r²SCAN predicts that Zr5Te4 on diamond(001) has an interface energy of 2.79 J/m².

r²SCAN gives CoSi deposited on AlSb (001) an interface energy of 1.29 J/m².

r²SCAN gives TiZn2 deposited on InGaAs2 (001) an interface energy of 0.43 J/m².

r²SCAN gives ScZn deposited on InP (001) an interface energy of -0.90 J/m².

r²SCAN gives MgAu deposited on 4H-SiC (0001) an interface energy of 2.13 J/m².

r²SCAN gives HfZn2 on Si(001) an interface energy of 0.36 J/m².

r²SCAN gives In deposited on F-terminated diamond (001) an interface energy of -3.88 J/m².

r²SCAN predicts that PdGa deposited on ZnTe (110) has an interface energy of 1.06 J/m².

r²SCAN predicts that Pt3Zn deposited on SiGe (001) has an interface energy of -1.08 J/m².

r²SCAN gives Ca5Si3 deposited on SiGe (110) an interface energy of 0.166 J/m².

r²SCAN predicts that V3Sn deposited on c-BN (001) has an interface energy of 3.54 J/m².

r²SCAN gives HfSi2 deposited on Si (001), with interfacial Ti an interface energy of 0.77 J/m².

r²SCAN predicts that Sc deposited on GaN (10-10) has an interface energy of -4.61 J/m².

r²SCAN gives Ag3Sb deposited on 3C-SiC (110) an interface energy of 2.28 J/m².

r²SCAN predicts that PdSb deposited on GaAs (001) has an interface energy of 0.74 J/m².

r²SCAN gives ScIn3 deposited on Ga2AsP (110) an interface energy of 0.55 J/m².

r²SCAN gives Mo2B deposited on 3C-SiC (110) an interface energy of 2.88 J/m².

r²SCAN gives Mo3Os deposited on BeTe (001) an interface energy of 1.80 J/m².

r²SCAN gives LaPd5 deposited on 4H-SiC (000-1) an interface energy of 0.26 J/m².

r²SCAN predicts that V2AlC deposited on β-Ga2O3 (100) has an interface energy of -0.62 J/m².

r²SCAN gives Zr3Au on AlN(0001) an interface energy of 1.59 J/m².

r²SCAN predicts that Pt2Si deposited on Si (110), with interfacial Cl has an interface energy of 0.45 J/m².

r²SCAN predicts that Sn on AlGaAs2(001) has an interface energy of 0.45 J/m².

r²SCAN gives TiSi2 deposited on Cd2SeTe (110) an interface energy of 1.02 J/m².